First-principles data

rhombohedral BaSr(SeO<sub>3</sub>)<sub>2</sub> (space group R-3)
functional: DFT (r2SCAN)
optical permittivity ε<sub>opt</sub>: 3.02
ionic contribution to the dielectric constant: 7.44
n: 1.74
Δn: 0.135
reflectance in the transparent region below the gap: 0.072
electronic polarizability: 17.2 Å³ per formula unit

monoclinic LaY<sub>2</sub>Ni<sub>4</sub>Al<sub>2</sub> (space group C2/m)
functional: DFT (r2SCAN)
lanthanum 5d occupation number per atom: 2.3
lanthanum 5d band centre (filled states only, Fermi level at zero): -2.45 eV
lanthanum 4f occupation number per atom: 0.2
lanthanum 4f band centre (filled states only, Fermi level at zero): -1.78 eV
yttrium 4d occupation number per atom: 2.1
yttrium 4d band centre (filled states only, Fermi level at zero): -2.13 eV